Computed values

* monoclinic ordered Si₀.₅Ge₂.₅N₄ (space group Pm, #6), neutral v_Ge defect (site 3 of 5), 28 atoms per supercell: r²SCAN mean outward shift of the defect site's first shell of neighbours 0.087 Å, largest shift of a host atom 0.309 Å